Computed values

SOGGA run on PbS8Sn3 (#89) (remark: doubtful: it includes the strain energy of another functional's geometry) finished: energy of mixing from PbS2 and SnS2 in the I4/mcm structure = 1.030 meV/atom